Calculated properties

monoclinic ZrPdZn2 (P21/m, No. 11); r2SCAN meta-GGA; zirconium 4d density of states at the Fermi energy per eV per zirconium atom: 1.70; palladium 4d density of states at the Fermi energy per eV per palladium atom: 0.22; zinc 3d density of states at the Fermi energy per eV per zinc atom: 0.019
orthorhombic Ca2Cu5Zn5 (Pmmm, No. 47); r2SCAN meta-GGA; calcium 3d density of states at the Fermi energy per eV per calcium atom: 0.42; copper 3d density of states at the Fermi energy per eV per copper atom: 0.078; zinc 3d density of states at the Fermi energy per eV per zinc atom: 0.009
Y8CP3Te4 (R-3m); r2SCAN+rVV10; yttrium 4d density of states at the Fermi energy per eV per yttrium atom: 0.58; carbon 2p density of states at the Fermi energy per eV per carbon atom: 0.081; phosphorus 3p density of states at the Fermi energy per eV per phosphorus atom: 0.071; tellurium 5s density of states at the Fermi energy per eV per tellurium atom: 0.005; tellurium 5p density of states at the Fermi energy per eV per tellurium atom: 0.093
Ru2HfSb (P4/mmm); r2SCAN meta-GGA; ruthenium 4d density of states at the Fermi energy per eV per ruthenium atom: 0.41; hafnium 5d density of states at the Fermi energy per eV per hafnium atom: 0.11; antimony 5s density of states at the Fermi energy per eV per antimony atom: 0.11; antimony 5p density of states at the Fermi energy per eV per antimony atom: 0.14